formula & symmetry & method & remark & result \\
\hline
Mn5Au & P-62m & PBEsol & - & net moment 0.46 μB/formula unit \\
Ba6Cr5Ge5O24 & I41/a & r²SCAN+U & the magnetic order is undecided & magnetic moment 10.0 μB/formula unit \\
Sc$_2$ZrCo$_3$ intermetallic & P4/mmm, #123 & r²SCAN & doubtful; another spin order may be lower & net moment 1.45 μB/formula unit \\
Hg$_2$CdS$_2$Br$_2$ & I2$_1$2$_1$2$_1$, #24 & r²SCAN+rVV10 & - & magnetic moment 0.00 μB per formula unit \\
lead manganese iodide (Pb$_2$MnI$_6$) & P-31m, #162 & HLE17 & other calculations of this phase find no net moment & magnetic moment 5.00 μB/formula unit \\
tantalum cobalt silicide (Ta$_2$Co$_3$Si) & P6$_3$/mmc, #194 & r²SCAN & the magnetic order is undecided & total spin moment 0.39 μB per formula unit \\
sodium lithium copper fluoride (NaLiCuF$_6$) & P312, #149 & LDA & another spin order may be lower & net magnetic moment 1.00 μB per formula unit \\
sodium lithium cobalt oxide (Na$_3$Li$_3$CoO$_4$) & P6$_3$mc, #186 & r²SCAN & another spin order may be lower & magnetic moment 3.00 μB per formula unit \\
Ga2Te3 & Cc & HSEsol & - & magnetic moment 0.00 μB per formula unit \\
VMnCoNi intermetallic & Pmmm, #47 & PBEsol & doubtful; another spin order may be lower & total spin moment 1.56 μB per formula unit \\
scandium titanium nitride (Sc$_2$TiN$_3$) & I4/mmm, #139 & r²SCAN & - & total magnetic moment per formula unit 0.00 μB \\
copper(I) sulfate & Fddd, #70 & PBE & - & total magnetic moment 0.00 μB per formula unit \\